Simulation summary

monoclinic CaCuV2O7 [P2/c] | r²SCAN+U (remark: the magnetic order is undecided) | net moment 0.00 μB/atom